Calculated properties

| Formula | Space group | Functional | Conventional cell volume (Z = 1) [Å³] |
|---|---|---|---|
| Ge5C | P3m1 | GFN1-xTB (tight binding) | 123.7 |